Simulation summary

Cu₂MgSiTe₃S (Cm, monoclinic)
functional: r²SCAN+rVV10
root-mean-square displacement of sulfur atoms along a at 298 K: 0.102 angstrom
rms displacement u_rms of S along [010] at T = 298 K: 0.107 angstrom
square root of the c-axis mean-square displacement (MSD) of S at 298 K: 0.098 angstrom

Sr₆ScAl(BO₃)₆ (R3̄, rhombohedral)
functional: r2SCAN
square root of the c-axis mean-square displacement (MSD) of B at 298 K: 0.070 angstrom
r.m.s. amplitude of thermal vibration of B transverse to the c-axis at T = 298 K: 0.074 angstrom
square root of the c-axis mean-square displacement (MSD) of O at 298 K: 0.079 angstrom
r.m.s. amplitude of thermal vibration of O transverse to the c-axis at T = 298 K: 0.087 angstrom